Calculated properties

According to r2SCAN+rVV10, PuBr3-type neodymium bromide has a volume of 29.8 Å³ per atom. At the dielectric-dependent PBE0 level, amorphous Ti0.8Ta0.2O2.1 on an InSb substrate (remark: a learned potential made the glass; this method failed its lab check) shows a calculated insulator gap of 4.865 eV.